DFT results

| Compound | Space group | Case | Functional | Remark | Result | measured |
|---|---|---|---|---|---|---|
| 413 MAX phase AlN₃Ti₄ | - | - | PBEsol+DMFT | - | computed band gap 0.00 eV | band gap = 0 eV (a metal, no gap) |
| Ca₂Fr₃H₇ | I4/mmm, tetragonal | - | r²SCAN | - | bulk modulus 18 GPa | - |
| IrRu₃ | P6₃/mmc, hexagonal | - | SCAN | - | density of states within about 0.4 eV of the Fermi level 0.793 states/eV per atom | - |
| O₁₂P₄RbTb | P2₁/c, monoclinic | - | HSE06 | 4f levels left out | computed least direct gap 7.57 eV | - |
| Fm-3m Al(110) on I41/amd NbBO4(100) | - | - | r2SCAN+rVV10 with HSE06 band edges | this method failed a lab check: a barrier's change between two metals on one substrate | electron barrier 0.437 eV; hole barrier 3.87 eV | - |
| AlGeTi | Cmcm, orthorhombic | - | r²SCAN | - | formation energy -0.45 eV per atom | - |
| C₁₆H₄F₁₀N₄ | P-1, triclinic | at a pressure of 2 GPa | rev-vdW-DF2 | - | mean electron effective mass 2.55 electron masses | - |
| CuMnO₇P₂ | C2, monoclinic | - | HSE06 | - | computed band gap 2.17 eV | - |